When SrCdCr4O8 (Immm) is calculated with PBE+U, the volume of the unit cell is 380.2 Å³ and the number of atoms in the cell is 28.

We ran r2SCAN on NiRuMo$_{2}$Si$_{2}$ (F-43m) and found that its volume of the unit cell (Z = 16) is 1470 Å³ and its volume per atom is 15.31 Å³.

We ran GFN1-xTB (tight binding) on InP (P6$_{3}$/mmc) and found that its cell volume V (Z = 2) is 82.34 Å³.

When Pd$_{2}$Ti (Immm) is calculated with LDA, the cell volume V (Z = 2) is 86.59 Å³ and the volume per atom is 14.43 Å³.

We ran r2SCAN on AuGe$_{2}$SiP$_{4}$ (Fmm2) and found that its unit cell volume (Z = 4) is 643.8 Å³.

We ran PBEsol on CuBeO$_{2}$ (I-42d) and found that its unit-cell volume (16 atoms) is 139.3 Å³ and its volume per atom is 8.706 Å³.

When ZnRbP$_{3}$O$_{9}$ (R32) is calculated with r2SCAN, the cell volume V (hexagonal axes, 42 atoms) is 671.6 Å³.

When AlB$_{2}$N$_{3}$ (Fmm2) is calculated with rev-vdW-DF2, the volume of the conventional unit cell is 261.4 Å³, the number of atoms in the cell is 24 and the volume per atom is 10.89 Å³.

We ran PET-OMat-S (machine-learned potential) on tetrataenite (FeNi) and found that its unit-cell volume (Z = 1) is 22.39 Å³ and its volume per atom is 11.19 Å³.

When AlCa$_{2}$Sr (P4mm) is calculated with PBEsol, the volume of the conventional unit cell is 139.8 Å³ and the number of atoms in the cell is 4.

We ran r2SCAN on RuBi$_{3}$O$_{7}$ (C222$_{1}$) and found that its conventional cell volume (Z = 4) is 626.6 Å³.

When Co$_{8}$FeZr$_{3}$ (R3m) is calculated with r2SCAN, the unit cell volume (hexagonal axes) is 481.3 Å³, the number of formula units Z is 3 and the volume per atom is 13.37 Å³.

We ran r2SCAN+rVV10 on YZrAsS5 (P21) and found that its volume of the conventional unit cell is 650.2 Å³ and its number of atoms in the cell is 32.

We ran r2SCAN on Ir$_{2}$CoSi$_{4}$ (C2/m) and found that its unit cell volume is 192.3 Å³, its number of atoms in the cell is 14 and its volume per atom is 13.73 Å³.

We ran PBEsol on In$_{5}$Cd$_{3}$Ac$_{4}$ (P3m1) and found that its conventional cell volume is 350.8 Å³ and its number of atoms in the cell is 12.

When Co2Ni3 (I4/mmm) is calculated with r2SCAN, the conventional cell volume (Z = 2) is 105.8 Å³.